Within r2SCAN, YCrAs₃ (yttrium chromium arsenide) (space group No. 26) is found to have an atomic volume of 19 Å³/atom.